DFT results

When caesium silver bismuth bromide double perovskite is calculated with GGA-PBE, the volume of the unit cell (40 atoms) is 1514 Å³ and the volume per atom is 37.84 Å³.
We ran r²SCAN+rVV10 on C4H3KN2O2S (P2/c) and found that its volume of the unit cell (52 atoms) is 604.8 Å³ and its volume per atom is 11.63 Å³.
We ran PET-OMat-S (machine-learned potential) on θ-TaN (P-6m2) and found that its volume of the unit cell is 21.92 Å³ and its number of atoms in the cell is 2.
When ScGa2N3 (Amm2) is calculated with GGA-PBEsol, the volume of the unit cell (24 atoms) is 281.9 Å³.
When Hf5MnRh4 (P4/mmm) is calculated with HSE, the volume of the unit cell (Z = 1) is 169.4 Å³.
When Al4As2CsRh6 (P4/mmm) is calculated with r²SCAN, the volume of the unit cell is 227.2 Å³, the number of atoms in the cell is 13 and the volume per atom is 17.48 Å³.
We ran GGA-PBE on LaNi2Cd4 (P42/mnm) and found that its volume of the unit cell (Z = 2) is 286.2 Å³.
When AgAuTi4 (P4/mmm) is calculated with GGA-PBEsol, the volume of the unit cell (6 atoms) is 99.53 Å³.